Simulation summary

fluorite-type CoSi2 [Fm-3m]; r2SCAN; calculated bandgap energy 0.00 eV
monoclinic Zr2Cd5S4Cl10 [P2]; a calculation of effective masses (r2SCAN on HSE06+D3's structure, without spin-orbit coupling); average hole effective mass 1.45 m0; electron DOS mass 0.49 m0; lightest principal electron mass 0.25 m0; energy separation to the next conduction band at the CBM 0.60 eV; density of states effective mass of holes mdh 1.41 m0; lowest hole effective mass in any crystal direction 0.68 m0
rhombohedral VHfO3 [R3c]; r2SCAN+U; maximum local magnetic moment 2.16 μ_B; magnetic polarization J 0.00 T; energy of the lowest non-ferromagnetic order relative to the ferromagnetic state -37 meV per magnetic atom
monoclinic WOBr2 [C2/m]; r2SCAN; minimum plasma energy over polarizations 0.50 eV; α_sol (flat surface) 61 %; plasmonic figure of merit −ε′/ε″ at 633 nm 0.00; optical reflectivity at a wavelength of 633 nm 39 %; T_vis (daylight, 10 nm thick film) 94 %
hexagonal PdScSi [P-62m]; r2SCAN; mean atomic volume 16.4 Å^3/atom
Li4Zn4As3P [P-43m]; PBEsol; CBM effective mass 0.08 m0
monoclinic Li47N11Te7 [Cm]; HSE06; calculated Eg^dir 3.15 eV
YbPd [Pm-3m]; r2SCAN+rVV10 (remark: the magnetic order is undecided); total magnetic moment per atom 0.00 μ_B/atom
InSe, sheet, double layer, interlayer rotation 180°, Se at the In top site; HSE06; calculated lowest direct bandgap 1.885 eV
NeHg2Cl4 [I-4]; r2SCAN+rVV10; mass per unit volume 5.04 g/cm³; ΔE vs. competing phases 92 meV per atom; cohesion energy 1.60 eV atom⁻¹
trigonal ordered Sc0.5In0.5N [P3m1]; PET-OMat-S (machine-learned potential); mean atomic volume 15.3 Å^3/atom
tetragonal AuAgF6 [I41/acd]; r2SCAN+rVV10; total magnetic moment per atom 0.00 μ_B/atom
monoclinic LaLi3As2 [C2/m], non-spin-polarized; PBE; mass per unit volume 4.40 g/cm³; cohesion energy 3.43 eV atom⁻¹
monoclinic Pd2Mn3O8 [C2/m]; PBE; total magnetic moment per atom 0.00 μ_B/atom
monoclinic NbBe7O9F [C2]; r2SCAN; mass per unit volume 3.65 g/cm³; ΔE vs. competing phases 23 meV per atom; cohesion energy 6.29 eV atom⁻¹
scheelite-type TcNaO4, element: Na; PBEsol, harmonic; lowest Γ-point optical phonon frequency (PBEsol, negative if imaginary) 91 cm^-1; ω_max(Γ) (PBEsol, no NAC) 927 cm^-1; lowest phonon frequency at cell-doubling q-points (PBEsol, negative if imaginary) 39 cm^-1; most negative phonon frequency (PBEsol, 0 if no imaginary modes) 0 cm^-1; maximum phonon frequency (PBEsol) 951 cm^-1; centroid of the PBEsol phonon density of states 355 cm^-1